Computed values

O₂Ti (P6₂22) by Buckingham (force field) => cell volume V (Z = 3) 192.6 Å³
AgCuS (P4/nmm) by SevenNet-0 (machine-learned potential) (remark: doubtful: it relaxed to a cell whose proportions differ from the given one's by over 8%) => cell volume V 98.43 Å³, number of atoms in the cell 6
CoDy₂Ga₈ (P4/mmm) by r2SCAN => cell volume V (11 atoms) 193.4 Å³, volume per atom 17.58 Å³
NiGa2Nb8Te8 (I222) by r²SCAN+rVV10 => cell volume V 931.8 Å³, number of formula units Z 2
Se₂Zr (P3̄m1) by PBE => cell volume V (3 atoms) 86.10 Å³
Sr3CaCo4N4 (Pmmm) by r2SCAN => cell volume V 201.6 Å³, number of atoms in the cell 12
Al₈Cu₃Ir (C222) by r2SCAN => cell volume V (24 atoms) 354.1 Å³
AuInSn (R3̄m) by MACE-MPA-0 (machine-learned potential) => cell volume V (hexagonal axes) 460.1 Å³, number of formula units Z 6, volume per atom 25.56 Å³
InSb (Cmcm) by PBEsol => cell volume V (Z = 12) 648.7 Å³
Nb3Ge (P1) by r2SCAN => cell volume V (Z = 16) 1123 Å³
W3Ir2Ni (P4/mmm) by HSE06 => cell volume V (6 atoms) 85.20 Å³
C₄TaTiWZr (Cm) by PET-OMat-S (machine-learned potential) => cell volume V 178.7 Å³, number of atoms in the cell 16